First-principles data

Task: estimate the r2SCAN result for Ba2Ag3Sn6 (space group P-62m, no. 189).
Answer: volumetric mass density 6.96 g cm⁻³